Computed values

Cu3Ag2Al4 (Imm2)
functional: r2SCAN meta-GGA
cell volume: 257.4 Å³
number of formula units Z: 2
volume per atom: 14.30 Å³